Calculated properties

| Compound | Space group | System | Functional | Remark | Electron effective mass [m_e] |
|---|---|---|---|---|---|
| Sn6H16O4P2 | P-1 | -0.75% biaxial strain in the (100) plane | r2SCAN meta-GGA | - | 0.56 |
| monoclinic Cu2 F8 Ti1 | C2/m, #12 | - | r2SCAN meta-GGA | - | 14.00 |
| triclinic Ca1 Eu1 O7 P2 | P-1, #2 | - | r2SCAN meta-GGA | - | 0.55 |
| monoclinic Hg2 Na2 Se1 Te1 | C2/m, #12 | - | r2SCAN meta-GGA | - | 0.32 |
| cubic O4 Pb1 Sr3 | Pm-3m, #221 | - | HSE03 | - | 0.33 |
| orthorhombic Br5 Na2 Pu1 | Cmcm, #63 | - | r2SCAN+rVV10 | - | 10.00 |
| tetragonal Ag1 F4 Li3 Sr4 Te4 | I-42m, #121 | - | DFT (PBEsol) | - | 0.29 |
| orthorhombic elemental selenium (Se) | C222_1, #20 | under uniaxial strain of -3% in the [010] direction, other dimensions fixed | r2SCAN+D3(BJ) | doubtful: it relaxed to a cell whose proportions differ from the given one's by over 8% | 0.68 |
| orthorhombic Hg2 Mg1 S3 | Imm2, #44 | - | DFT (PBEsol) | - | 0.08 |
| RbSCl3 | P-1 | - | r2SCAN+rVV10 | - | 3.20 |
| monoclinic Au1 Ba1 S3 Sc1 | P2_1/m, #11 | - | r2SCAN meta-GGA | - | 0.61 |
| EuMg3SiN4 | I41/a | - | r2SCAN meta-GGA | - | 0.68 |
| tetragonal Al3 In2 N7 Sc2 | I4/mmm, #139 | biaxially strained by +1.5% in the (001) plane, cell otherwise fixed | DFT (PBEsol) | - | 0.31 |
| trigonal Cl6 Zn1 Zr1 | P-31c, #163 | - | r2SCAN+rVV10 | - | 3.80 |
| C4H5N3O2 | P1 | -2% uniaxial strain along [010] | DFT-LDA | doubtful | 2.65 |
| tetragonal Ba2 Bi1 Ca2 Sb1 Se1 | I4mm, #107 | - | r2SCAN+rVV10 | - | 0.28 |